Within DFT-r2SCAN, Sr4Al6CrO16 (space group I-4m2) is found to have a calculated smallest valence-to-conduction band separation at the same k-point of 2.81 eV.